First-principles data

| compound | space group | theory | result |
|---|---|---|---|
| SeO2 | Aea2, #41 | PBEsol+D3(BJ) | unit-cell volume 175.8 Å³; number of formula units Z 4; volume per atom 14.65 Å³ |
| Ni2Pd2In5Bi | P3m1, #156 | HSE06 | unit-cell volume 196.0 Å³; number of atoms in the cell 10 |
| ordered In0.5Al0.5Te | R-3m, #166 | PBEsol | volume of the unit cell (hexagonal axes) 335.5 Å³; number of atoms in the cell 12 |
| LaLuO3 | P3m1 | HSE06 | cell volume V 73.05 Å³; number of formula units Z 1 |
| TlGeI2Br | Cm | r²SCAN+rVV10 | unit-cell volume 384.8 Å³; number of atoms in the cell 10 |
| PaPt2In | P6_3/mmc, #194 | r2SCAN | volume of the unit cell 163.3 Å³; number of atoms in the cell 8 |
| Ti3Te | Cmcm, #63 | MACE-MPA-0 (machine-learned potential) | unit-cell volume 291.7 Å³; number of atoms in the cell 16 |
| Na2SnCl4F2 | C2/m, #12 | r2SCAN | volume of the unit cell 383.0 Å³; number of formula units Z 2; volume per atom 21.28 Å³ |
| Hf2ZrP | P4_2/n, #86 | r2SCAN | unit cell volume (32 atoms) 613.4 Å³ |
| Hg2SnGeP4 | I-4, #82 | PBE0-1/3 | unit cell volume 376.2 Å³; number of formula units Z 2 |
| FeCo7 | Pmmm | EAM (force field) | unit-cell volume 89.51 Å³; number of formula units Z 1; volume per atom 11.19 Å³ |
| ZrTiS2Se2 | P3m1, #156 | LDA | cell volume V 124.0 Å³; number of formula units Z 1 |